DFT-r2SCAN predicts that ZnHfF₆ [Fm-3m, cubic] has an E_hull of 14 meV atom⁻¹, a cohesive energy Ec of 5.14 eV atom⁻¹, a crystal density of 4.59 g/cm³ and a formation energy per atom including spin-orbit coupling of -3.503 eV atom⁻¹. r²SCAN+U predicts that NH₅VSe₂O₇ [P2₁/m, monoclinic] has an E_hull of 60 meV atom⁻¹ and a crystal density of 3.42 g/cm³. DFT-r2SCAN predicts that Ba₂CmSbO₆ [R-3, rhombohedral] has an E_hull of 0.0 meV atom⁻¹, a cohesive energy Ec of 5.57 eV atom⁻¹, a crystal density of 7.84 g/cm³, a net magnetic moment of 0.00 μB per formula unit and a formation energy per atom including spin-orbit coupling of -2.821 eV atom⁻¹. DFT-r2SCAN predicts that Zr(PO₄)F [C2/c, monoclinic] has an E_hull of 7 meV atom⁻¹, a cohesive energy Ec of 6.22 eV atom⁻¹ and a crystal density of 3.51 g/cm³.